At the v2-sregTM level, Mo3PtSe8 (R-3) (remark: another spin order may be lower) shows a magnetic moment per formula unit of 4.15 μB. According to DFT-r2SCAN, BaPbHfTiO6 (No. 160) has a M_tot per f.u. of 0.00 Bohr magnetons. According to DFT-r2SCAN, Zr5Hg4C2N2 (P-3m1) has a magnetic moment per formula unit of 0.00 μB. At the r2SCAN+rVV10 level, Bi2Sn2O5 (No. 2) shows a magnetic moment of 0.00 μB per formula unit. At the DFT-PBE level, GaAlF4 (No. 216) shows a magnetic moment per formula unit of 0.00 μB. According to DFT-r2SCAN, Ca2BeAs2 (Ibam) has a total magnetic moment of 0.00 μB per formula unit. At the DFT-PBEsol level, FeRuGa (Pm) (remark: doubtful: it relaxed to a cell whose proportions differ from the given one's by over 8%; another spin order may be lower) shows a total magnetic moment of 1.29 μB/formula unit. According to WC, LuCr2Si2 (No. 139) has a magnetic moment of 0.00 μB/formula unit.